Within r²SCAN+rVV10, LiTl2IrCl6 (P-3m1) is found to have an ab-plane hole mass of 2.1 m0 and a hole effective mass along c of 3.4 m0.